First-principles data

| Crystal | Symmetry | System | Method | Result |
|---|---|---|---|---|
| rock-salt BaS | Fm-3m | at 600 K | r²SCAN+rVV10 | lattice thermal conductivity (kL) 3.7 W/m·K; lattice thermal conductivity without isotope scattering 3.7 W/m·K; polycrystalline lattice thermal conductivity (100 nm grain size) 2.1 W/m·K; phononic thermal diffusivity 3.0 mm²/s; volumetric specific heat at constant volume 1.26 MJ/(m³ K); heat-capacity-weighted anharmonic phonon linewidth as a percentage of frequency 5.9 |
| CaFe2O4-type strontium scandate | - | temperature: 600 K | r²SCAN | lattice contribution to the thermal conductivity parallel to a 2.9 W/m·K; b-axis lattice thermal conductivity 5.5 W/m·K; lattice thermal conductivity along [001] 2.6 W/m·K |
| rhombohedral barium titanium oxide | - | temperature: 600 K | r²SCAN | lattice thermal conductivity (kL) 3.7 W/m·K; lattice thermal conductivity without isotope scattering 3.7 W/m·K; polycrystalline lattice thermal conductivity (100 nm grain size) 3.1 W/m·K; phononic thermal diffusivity 1.2 mm²/s; volumetric specific heat at constant volume 2.99 MJ/(m³ K); heat-capacity-weighted anharmonic phonon linewidth as a percentage of frequency 5.8 |
| infinite-layer FeSrO2 | P4/mmm | temperature: 300 K | r²SCAN+U | lattice contribution to the thermal conductivity parallel to a 8.8 W/m·K; b-axis lattice thermal conductivity 8.8 W/m·K; lattice thermal conductivity along [001] 4.9 W/m·K |
| InPS4 | I-4 | temperature: 600 K | r²SCAN | lattice thermal conductivity (kL) 1.7 W/m·K; lattice thermal conductivity without isotope scattering 1.7 W/m·K; polycrystalline lattice thermal conductivity (100 nm grain size) 1.3 W/m·K; phononic thermal diffusivity 1.1 mm²/s; volumetric specific heat at constant volume 1.59 MJ/(m³ K); heat-capacity-weighted anharmonic phonon linewidth as a percentage of frequency 3.4 |
| AlInMnS4 | I-4 | temperature: 300 K | r²SCAN | lattice thermal conductivity (kL) 7.8 W/m·K; lattice thermal conductivity without isotope scattering 7.8 W/m·K; polycrystalline lattice thermal conductivity (100 nm grain size) 3.6 W/m·K; phononic thermal diffusivity 4.9 mm²/s; volumetric specific heat at constant volume 1.58 MJ/(m³ K); heat-capacity-weighted anharmonic phonon linewidth as a percentage of frequency 0.95 |
| LaLuO3 (lanthanum lutetium oxide) | R-3 | temperature: 600 K | r²SCAN | lattice contribution to the thermal conductivity parallel to a 3.4 W/m·K; b-axis lattice thermal conductivity 3.4 W/m·K; lattice thermal conductivity along [001] 2.8 W/m·K |
| Fe2MgO5 | Cmcm | temperature: 600 K | r²SCAN+U | lattice thermal conductivity (kL) 3.8 W/m·K; lattice thermal conductivity without isotope scattering 3.8 W/m·K; polycrystalline lattice thermal conductivity (100 nm grain size) 3.1 W/m·K; phononic thermal diffusivity 1.1 mm²/s; volumetric specific heat at constant volume 3.49 MJ/(m³ K); heat-capacity-weighted anharmonic phonon linewidth as a percentage of frequency 6.5 |